First-principles data

* Y5InGe2 [Cmcm]: r²SCAN magnetic moment per formula unit 0.00 μB
* NaLa$_5$Te$_8$ [#82]: HSE06 magnetic moment per formula unit 0.00 μB
* Y$_3$GaC [#221]: r2SCAN+rVV10 magnetic moment per formula unit 0.00 μB
* La$_2$FeCrO$_6$ [#14]: r2SCAN+rVV10 magnetic moment per formula unit 2.0 μB
* CuFe2CoNi [P4mm]: HSE06 (remark: another spin order may be lower) magnetic moment per formula unit 8.45 μB
* Mn$_3$Co$_2$Ge$_5$ [#164]: r²SCAN magnetic moment per formula unit 11.7 μB
* MnNi$_3$Si$_8$ [#221]: r²SCAN (remark: the magnetic order is undecided) magnetic moment per formula unit 1.03 μB
* 1T-Sc$_2$CCl$_2$: r²SCAN magnetic moment per formula unit 0.00 μB
* SrCoNi2 [R-3m]: LDA (remark: other calculations of this phase find no net moment) magnetic moment per formula unit 1.88 μB
* BaBiSbSe2 [P21/m]: r²SCAN magnetic moment per formula unit 0.00 μB
* Ba$_{16}$SrCu$_8$Te$_7$O$_{48}$ [#123]: r2SCAN+U (remark: the magnetic order is undecided) magnetic moment per formula unit 0.00 μB
* CaGd4Pd2Zn [I4/mcm]: PBE+U (remark: another spin order may be lower) magnetic moment per formula unit 31.2 μB
* Hf$_3$ZrNb$_2$Al$_2$ [#6]: r²SCAN magnetic moment per formula unit 0.00 μB
* Sr16BeCr7W8O48 [C2]: r2SCAN+U magnetic moment per formula unit 14.00 μB
* Ga$_2$GeTe$_4$ [#4]: r2SCAN+rVV10 magnetic moment per formula unit 0.00 μB
* LiCuH$_2$ [#115]: HSE06 magnetic moment per formula unit 0.00 μB